Calculated properties

VTe2 (P63mc) by LDA → net magnetic moment per f.u. 0.00 μB
Ta₂GdB₆ (P6/mmm, hexagonal) by PBE → net magnetic moment per f.u. 0.00 μB
CoThSi₃ (I4mm, tetragonal) by r2SCAN → net magnetic moment per f.u. 0.00 μB
NiNa₄O₃ (Cc, monoclinic) by r2SCAN (remark: other calculations of this phase find no net moment) → net magnetic moment per f.u. 2.0 μB
Ni₄Cu₃YO₁₂ (Im3̄, cubic) by r2SCAN → net magnetic moment per f.u. 4.0 μB
Fe₂Ca₂O₅ (Ima2, orthorhombic) by PBE → net magnetic moment per f.u. 0.00 μB
HgRb₆S₄ (P6₃mc, hexagonal) by r2SCAN+rVV10 → net magnetic moment per f.u. 0.00 μB
La6Mn2InGaS14 (P3) by LDA (remark: not the ground state) → net magnetic moment per f.u. 10.00 μB
FeLi₃O₄ (P2/c, monoclinic) by r2SCAN+U → net magnetic moment per f.u. 0.00 μB
Zn₂SbP₂I (C2/c, monoclinic) by r2SCAN+rVV10 → net magnetic moment per f.u. 0.00 μB
T-CuLa₂O₄ (I4/mmm, tetragonal) by r2SCAN+rVV10 → net magnetic moment per f.u. 0.00 μB
GaScTe₃ (R3m, rhombohedral) by r2SCAN+rVV10 → net magnetic moment per f.u. 0.00 μB
Ba2Ge (Pnma) by r2SCAN+rVV10 → net magnetic moment per f.u. 0.00 μB
Rb₄O (P2/c, monoclinic) by optB86b-vdW → net magnetic moment per f.u. 0.00 μB
Ta₂IrFeO₈ (Cmm2, orthorhombic) by r2SCAN+U (remark: the magnetic order is undecided) → net magnetic moment per f.u. 1.00 μB
FePt (R-3m) by vdW-DF-C09 → net magnetic moment per f.u. 3.17 μB